First-principles data

Q: What does LDA give for HfGeO₄ [No. 65]?
A: The conventional cell volume is 128.9 Å³ and the number of atoms in the cell is 12.

Q: What does MACE-MPA-0 (machine-learned potential) give for calcium cobalt oxide (Ca₂Co₂O₅) [No. 123] (remark: not the ground state)?
A: The conventional cell volume is 107.2 Å³ and the number of atoms in the cell is 9.

Q: What does PBEsol give for Ba3Ca [P-6m2]?
A: The conventional cell volume is 212.0 Å³ and the number of atoms in the cell is 4.

Q: What does PBEsol give for intermetallic PdNi [No. 166]?
A: The conventional cell volume (hexagonal axes) is 76.16 Å³ and the number of formula units Z is 3.

Q: What does rev-vdW-DF2 give for zirconium carbide (Zr₃C₂) [No. 164]?
A: The conventional cell volume (5 atoms) is 77.36 Å³.

Q: What does PBE give for chalcopyrite CuGaSe2 [I-42d]?
A: The conventional cell volume is 363.2 Å³ and the number of atoms in the cell is 16.

Q: What does EAM (force field) give for intermetallic Ag₆CuPt₇ [No. 38]?
A: The conventional cell volume is 431.5 Å³ and the number of atoms in the cell is 28.

Q: What does r²SCAN+rVV10 give for indium tin chromium fluoride (InSnCrF₆) [No. 143] (remark: doubtful)?
A: The conventional cell volume (9 atoms) is 139.2 Å³.

Task: estimate the HSE06+D3 result for tin selenide (SnSe) [No. 62].
Answer: conventional cell volume (Z = 4) 201.8 Å³ and volume per atom 25.22 Å³

Q: What does HSE06 give for Hf4N2O5 [I4cm]?
A: The conventional cell volume is 1027 Å³ and the number of atoms in the cell is 88.

Task: estimate the MACE-MPA-0 (machine-learned potential) result for Hf₂TiCN₂ [No. 107].
Answer: conventional cell volume 135.2 Å³ and number of atoms in the cell 12

Q: What does PBEsol give for gallium scandium nitride (GaScN₂) [No. 156]?
A: The conventional cell volume is 102.2 Å³, the number of formula units Z is 2 and the volume per atom is 12.78 Å³.

Q: What does PBE+U give for BaNiGeO₄ [No. 19]?
A: The conventional cell volume (Z = 4) is 433.2 Å³.

Task: estimate the r2SCAN result for Cs₄(N₃)₃Br [No. 127].
Answer: conventional cell volume (28 atoms) 684.3 Å³

Q: What does r2SCAN give for lead cadmium sulfide (Pb₄CdS₅) [No. 166]?
A: The conventional cell volume (hexagonal axes) is 758.1 Å³ and the number of atoms in the cell is 30.

Q: What does HSE06 give for cesium lead bromide (CsPbBr₃) [No. 167]?
A: The conventional cell volume (hexagonal axes, Z = 6) is 1246 Å³ and the volume per atom is 41.53 Å³.